First-principles data

Formula  Symmetry  System  Theory  Remark  Result
Pd9In2Sb  No. 123  -  r²SCAN  -  Im ε_inter at ħω = 0.5 eV 45; Im ε_inter at ħω = 0.75 eV 38; Im ε_inter at ħω = 1 eV 41; Im ε_inter at ħω = 1.25 eV 42; Im ε_inter at ħω = 1.5 eV 43; Im ε_inter at ħω = 2 eV 27
IrBiAs  P21/c  -  r²SCAN  -  energy separation between the two highest valence bands 0.31 eV
CaCdAsH  No. 166  -  r²SCAN  -  energy above the hull (EAH) 8 meV atom⁻¹; E_coh 2.80 eV per atom; theoretical density 4.72 g cm⁻³
NaFeAmWO6  P21  -  r2SCAN+U  -  EFG V_zz (W) -10.6 ×10²¹ V/m²; W quadrupolar asymmetry parameter η_Q 0.08
NaCaPO4  Cmcm  -  HSE  -  calculated smallest direct band-gap energy E_g,dir 6.66 eV
KNa2Ag3P2  R-3m  neutral Na interstitial, 32-atom cell, from the pure elements  r²SCAN  -  formation energy 1.2 eV
BaTiAs2O8  P-3  +4.5% biaxial strain in the (0001) plane  HSE  -  calculated minimum direct energy gap 4.342 eV; energy relative to the unstrained structure 9.719 meV atom⁻¹; mean in-plane stress σ_∥ (positive = tensile) 2.538 GPa
RhSb2  No. 14  free holes  r2SCAN + spin-orbit coupling  The undoped crystal's own electrons and holes change the coefficient by 10 μV/K or more up to 10¹⁹ per cm³ at 300 K, up to 10²⁰ at 600 K and up to 10²⁰ at 900 K, and the second set's often at heavier doping and lower temperature too. Those values, of which some even have their sign reversed, hang on the gap, and on giving electrons and holes the same relaxation time. HSE06 gives these bands a gap of 0.14 eV  thermopower at 900 K for a doping level of 1e+18 cm⁻³ -4 μV/K; thermopower at 900 K for a doping level of 1e+19 cm⁻³ 6 μV/K; thermopower at 900 K for a doping level of 1e+20 cm⁻³ 92 μV/K; thermopower at 900 K for a doping level of 1e+21 cm⁻³ 113 μV/K
RbTlThBr6  P-31c  -  r2SCAN+rVV10  -  energy above the hull (EAH) 67 meV atom⁻¹; E_coh 3.77 eV per atom; theoretical density 4.56 g cm⁻³; formation energy per atom including spin-orbit coupling -1.706 eV per atom
Sr2CaPd3Bi4  No. 115  -  r2SCAN+rVV10  -  average Bader charge of Sr 1.43 e; average Bader charge of Ca 1.34 e; average Bader charge of Pd -0.75 e; average Bader charge of Bi -0.49 e
CaCoZn2Ga  No. 123  -  r²SCAN  -  mean ε2 over 800–2500 nm (interband only, no Drude term) 10
TeSe2  No. 166  electrons as charge carriers  r2SCAN + spin-orbit coupling  The undoped crystal's own electrons and holes change the coefficient by 10 μV/K or more up to 10¹⁸ per cm³ at 300 K, up to 10¹⁹ at 600 K and up to 10¹⁹ at 900 K, and the second set's often at heavier doping and lower temperature too. Those values hang on the gap, and on giving electrons and holes the same relaxation time. r2SCAN usually makes a gap too narrow. HSE06 gives these bands a gap of 0.21 eV  thermopower at 300 K for a doping level of 1e+18 cm⁻³ -136 μV/K; thermopower at 300 K for a doping level of 1e+19 cm⁻³ -70 μV/K; thermopower at 300 K for a doping level of 1e+20 cm⁻³ -30 μV/K
Pd9Cu2Au  P4/mmm  -  r²SCAN  -  average volume per atom 15 A^3/atom
Nb6Mo5Mn  No. 71  neutral H in an interstitial position (H_i), 24-atom cell, chemical potentials of the pure elements  HSE  doubtful: it includes the strain energy of another functional's geometry  formation energy -0.4 eV
Fe2Co2Pd4As3P  No. 42  sheared by +3.6% between the [010] and [001] axes  HSE  -  density of electronic states g(E) within roughly 0.4 eV on either side of the Fermi level 0.395 states/eV per atom; energy relative to the unstrained structure 2.109 meV atom⁻¹; shear stress 1.398 GPa
YScGa4  No. 44  -  r²SCAN  -  magnetic moment per atom 0.0 μ_B/atom
Zr8FeIr3  No. 21  -  r²SCAN  -  theoretical density 9.38 g cm⁻³
YV2Ga2  No. 139  -  HSE  -  lowest optical phonon frequency at Γ (imaginary shown as negative) 138.9 cm⁻¹
C18H30CoN8O10  No. 2  -  r2SCAN+rVV10 shifted to the HSE06 gap  -  589 nm refractive index for polarization 14° off the c-axis 1.51; real part of the refractive index at 589 nm with the electric field 16° off the b axis 1.72; RI at 589 nm (vibration direction 29° from a) 1.98
AgAu4Ga2  No. 12  -  r²SCAN  -  nearest-neighbour Au–Ga distance 2.57 angstrom; nearest-neighbour Ag–Au distance 2.87 angstrom
K2NaCl3  No. 164  -  r2SCAN+rVV10  -  shear modulus 12 GPa; Young's modulus of elasticity 31 GPa
Mn5S8  No. 12  -  r2SCAN+rVV10  -  E_form -0.9 eV per atom
TiZn13  No. 12  -  r²SCAN  -  450 nm reflectance 67 %; 550 nm reflectance 65 %; 633 nm reflectance 65 %; 650 nm reflectance 66 %
CrMoAs2  No. 26  8 GPa  DFT-LDA  -  density of electronic states g(E) within roughly 0.2 eV on either side of the Fermi level 0.819 states/eV per atom
Mn6NiGaN2  No. 225  -  r²SCAN  -  nearest-neighbour Mn–N distance 1.96 angstrom; nearest-neighbour Mn–Ga distance 2.78 angstrom; nearest-neighbour Mn–Ni distance 2.78 angstrom
Rb2TbScTe4  No. 10  Sc vacancy (VSc)  r2SCAN+rVV10 with HSE06 band edges  further charges may be stable; 4f levels left out  ε(+1/-2) − E_v 0.55 eV; E_c − ε(+1/-2) 1.17 eV; ε(-2/-3) − E_v 0.96 eV; E_c − ε(-2/-3) 0.76 eV
KAgIBr6  No. 1  -  r2SCAN+rVV10  -  magnetic moment per atom 0.0 μ_B/atom
Mg2CdBr6·12H2O  No. 148  -  r2SCAN+rVV10  -  EFG V_zz (Mg) 0.012 ×10²¹ V/m²; Mg quadrupolar asymmetry parameter η_Q 0.00; magnitude of the Mg quadrupole coupling constant 0.060 MHz; highest nuclear quadrupole resonance frequency of magnesium 0.018 MHz; EFG V_zz (Cd) -0.57 ×10²¹ V/m²; Cd quadrupolar asymmetry parameter η_Q 0.00
Sc2AuSi2  No. 127  -  r²SCAN  -  elastic stiffness C11 191 GPa; elastic stiffness C12 78.5 GPa; elastic stiffness C13 82.7 GPa; elastic stiffness C33 188 GPa; elastic stiffness C44 91.0 GPa; elastic stiffness C66 71.7 GPa
Tl2UCl4F2  No. 12  -  r2SCAN+rVV10 shifted to the HSE06 gap  -  direct absorption edge (α = 1 μm⁻¹) 5.11 eV; calculated blueshift of the absorption onset from the bandgap 1.49 eV; direct absorption edge (α = 10 μm⁻¹) 6.15 eV; direct absorption coefficient at 589 nm 0.00 per μm; ideal solar cell efficiency for a 0.5 μm thick absorber with direct absorption only 0.1 %
RbAgPdF5  No. 74  -  r²SCAN  -  average volume per atom 17 A^3/atom
Nb2WCN2  No. 38  sheared by +4.5% between the [010] and [001] axes  GGA-PBEsol  -  lowest optical phonon frequency at Γ (imaginary shown as negative) 157.2 cm⁻¹